Calculated properties

At the r2SCAN+rVV10 level, orthorhombic BaAgScTe₃ (Cmcm) (at a temperature of 300 K) shows a median mean free path (MFP) of heat-conducting phonons of 18 nm, a median group velocity of heat-carrying phonons of 1.6 km s⁻¹ and a median lifetime of heat-carrying phonons of 11 ps.